DFT results

* Cd2Mg2S2TeSe in Pm: DFT-r2SCAN conventional cell volume 217.7 Å³, number of formula units Z 1
* SbH3 in P2_13: r²SCAN+D4 conventional cell volume (16 atoms) 284.3 Å³